Simulation summary

Within LDA, AgBi2PO6 [P2/m] is found to have a volume of the unit cell (10 atoms) of 138.1 Å³.
Within HSE, Ra2BaPoO6 [Fm-3m, no. 225] is found to have a cell volume (Z = 4) of 743.6 Å³.
Within r²SCAN+rVV10, InSiS [P2/m, no. 10] is found to have a unit cell volume of 1550 Å³ and a number of formula units Z of 24.
NiAs-type titanium monotelluride was studied in r²SCAN, where its unit-cell volume equals 85.37 Å³, its number of formula units Z equals 2 and its volume per atom equals 21.34 Å³.
Nb3VO10 [Pm, no. 6] was studied in rVV10, where its unit cell volume equals 195.1 Å³, its number of atoms in the cell equals 14 and its volume per atom equals 13.94 Å³.
Within r²SCAN+rVV10, Pt2RhTe6 [P-31m] is found to have a cell volume (9 atoms) of 221.5 Å³.
berthierite (FeSb2S4) [Pnma, no. 62] was studied in LDA, where its cell volume V equals 516.3 Å³ and its number of formula units Z equals 4.
Within r²SCAN, ZrIrSn [P-62m, no. 189] is found to have a unit cell volume of 173.7 Å³, a number of formula units Z of 3 and a volume per atom of 19.30 Å³.
Within PET-OMat-S (machine-learned potential), Co4AlIn2Ge [Pmmm, no. 47] is found to have a unit cell volume of 110.1 Å³ and a number of atoms in the cell of 8.
Within rVV10, Y2H2TeSe3 [Pm, no. 6] is found to have a unit-cell volume of 206.3 Å³ and a number of formula units Z of 1.
Within r²SCAN, Hg3ZnSeTe3 [Cm] is found to have a unit cell volume (16 atoms) of 514.0 Å³.
Within GGA-PBE, SmCo3Ga2 [P6/mmm, no. 191] is found to have a unit cell volume of 272.9 Å³ and a number of formula units Z of 3.
Within HSE, Ga2GeS [R-3m, no. 166] is found to have a volume of the unit cell (hexagonal axes) of 221.1 Å³ and a number of formula units Z of 3.
Within r²SCAN+D3(BJ), TaGeTe4 [Cmc21] is found to have a cell volume V of 675.6 Å³ and a number of formula units Z of 4.
Within HSE06+D3, Cu2ZnSiTeSe3 [Cm, no. 8] is found to have a unit cell volume (Z = 2) of 347.0 Å³ and a volume per atom of 21.69 Å³.
Sn4CGe3 [Amm2, no. 38] was studied in GGA-PBEsol, where its cell volume V equals 399.9 Å³, its number of atoms in the cell equals 16 and its volume per atom equals 24.99 Å³.